Computed values

According to vdW-DF-cx, tetragonal BaCu2S2 (uniaxially strained by -1.5% along [110]) (remark: without LO-TO splitting) has a highest optical phonon frequency at Γ of 299 1/cm.
At the r2SCAN meta-GGA level, the Nb-V-Ru compound NbV3Ru2 in Cmmm, no. 65 shows an interband contribution to ε2 at 0.5 eV of 85, an interband contribution to ε2 at 0.75 eV of 89, an interband contribution to ε2 at 1 eV of 72, an interband contribution to ε2 at 1.25 eV of 50, an interband contribution to ε2 at 1.5 eV of 43 and an interband contribution to ε2 at 2 eV of 38.
According to r2SCAN meta-GGA, strontium zincate (101) in Pnma, no. 62 has a surface energy σ of 0.92 J m-2.
According to r2SCAN meta-GGA, the W-Ni-Rh-Pt compound WNiRhPt3 in Cmcm, no. 63 has a product of resistivity and electron mean free path along the least favourable axis of 27.1 ×10⁻¹⁶ Ω m².
At the r2SCAN meta-GGA level, barium gold zinc germanide (Ba2Au4ZnGe3) in P-4m2, no. 115 shows an unscreened free-carrier plasma energy ħω_p of 4.23 eV, a lowest principal unscreened plasma frequency of 3.32 eV, a position of the lowest plasmon resonance of 11.56 eV, a −ε1/ε2 at 633 nm of 0.04, a solar absorptance at zero transmittance of 41 % and a luminous transmittance of a 10 nm thick film of 24 %.
According to r²SCAN+rVV10, glassy La0.37Sc0.24Ti0.23Zr0.16O1.69 (remark: a learned potential made the glass; this method failed its lab check; its conductivities tend to be low) has an Allen-Feldman thermal conductivity at 600 K of 0.998 W/m·K.
At the r2SCAN meta-GGA level, Mg6Ge2Si in Immm, no. 71 shows a 4s orbital population per Ge atom (occupied states) of 1.7, a Ge 4s-band center vs. VBM (occupied states) of -8.58 eV, a 4p orbital population per Ge atom (occupied states) of 4.7, a Ge 4p-band center vs. VBM (occupied states) of -2.28 eV, a 3p orbital population per Si atom (occupied states) of 4.6 and a Si 3p-band center vs. VBM (occupied states) of -2.31 eV.
At the r2SCAN meta-GGA level, calcium silver fluoride (Ca3Ag5F12) in P-62m, no. 189 shows an EFG Vzz (Ca) of 3.71 ×10²¹ V/m², an asymmetry parameter η of the Ca EFG tensor of 0.11, a size of the Ca NMR quadrupolar coupling CQ of 3.66 MHz and a highest-frequency Ca NQR line of 0.783 MHz.
At the HSE06 hybrid DFT level, C on O's site in amorphous Si2N2O (remark: this method missed its lab check in oxides; a learned potential made the glass; often inside a band) shows a σ of the vertical level E − EV over sites, q = +1 → +2 of 0.55 eV.
According to r²SCAN+rVV10, Cs(NH3)OH (001) in P21/c, no. 14 (outermost layer H (out of CsH2), subsurface O, O, H, CsH (out of CsH2), H, N, H, 2 H, Cs, H, N, N, H, Cs, 2 H, H, N, H and CsH2) has a surface energy σ of 0.37 J m-2.
According to DFT-LDA, CdIn8 in I4/mmm has a density of states N(E) averaged over approximately EF ± 0.4 eV of 0.426 states/eV per atom.
At the PBEsol+DMFT at 300 K with a fixed double counting level, Cr4InGeC2 in P63/mmc, no. 194 (double counting: fixed, bands: pbesol, kelvin: 300) shows a relative DMFT spectral weight of the magnetic ions at the poorer gap edge (taken as 0 for no gap or a gap set by a wide band) of 0.00 %.
According to r2SCAN meta-GGA, the 119Sn Mössbauer effect in scandium tin nitride (Sc2SnN) in R-3m, no. 166 has a Sn Mössbauer isomer shift with respect to CaSnO3 or SnO2 of 2.13 mm/s, a QS(Sn) of 2.82 mm/s, an EFG Vzz (Sn) of -34.0 ×10²¹ V/m² and an asymmetry parameter η of the Sn EFG tensor of 0.00.
At the r2SCAN meta-GGA level, rubidium holmium technetium germanide (Rb4Ho4TcGe) in P-1, no. 2 shows a density of 2.81 g cm⁻³, a decomposition energy (negative if stable) of 126 meV per atom and a total density of states (TDOS) at EF of 0.69 per eV per atom.
According to r2SCAN meta-GGA, Cs2CdCr4O14·2H2O in P-1 (remark: without LO-TO splitting) has a highest optical phonon frequency at Γ of 3437 1/cm.
At the HSE06 hybrid DFT level, the (10-2) surface plane of calcium tantalum oxide (Ca4Ta2O9) in P21/c, no. 14 (outermost layer CaO, subsurface 2 O, from the bulk band edges) shows a surface ionisation energy of 6.38 eV.